Formula & Symmetry & Functional & Result \\
\hline
tetragonal intermetallic HfNb$_{2}$Pd$_{5}$Pt$_{4}$ & No. 139 & r²SCAN & magnitude of the Nb quadrupole coupling constant 29.0 MHz; highest NQR transition frequency for Nb 4.84 MHz \\
ScMgHfZr3 & P21/m & r²SCAN & magnitude of the Mg quadrupole coupling constant 5.15 MHz; highest NQR transition frequency for Mg 1.55 MHz; main component V$_{zz}$ of the EFG tensor at Hf -3.18 ×10²¹ V/m²; electric field gradient asymmetry η at the hafnium nucleus 0.76; magnitude of the Hf quadrupole coupling constant 259 MHz; highest NQR transition frequency for Hf 52.2 MHz \\
orthorhombic CuAsTe & No. 62 & r²SCAN & magnitude of the As quadrupole coupling constant 140 MHz; highest NQR transition frequency for As 70.4 MHz; main component V$_{zz}$ of the EFG tensor at Te 50.6 ×10²¹ V/m²; electric field gradient asymmetry η at the tellurium nucleus 0.14 \\
tetragonal intermetallic ZrIr$_{2}$Zn & No. 123 & r²SCAN & magnitude of the Zn quadrupole coupling constant 0.578 MHz; highest NQR transition frequency for Zn 0.173 MHz \\